Simulation summary

formula	space group	functional	remark	result
W0.25Mo0.75Te2/PtSe2 heterobilayer	-	r2SCAN+rVV10 with HSE06 band edges	this method failed a lab check: barrier for holes	Ev(PtSe2) - Ev(Mo0.75W0.25Te2) -0.703 eV
La2CoSnO6	P21/c	r2SCAN+U	-	energy above the ground-state hull 0.0 meV per atom; density ρ 6.97 g/cm^3; formation enthalpy with spin-orbit coupling -2.792 eV atom⁻¹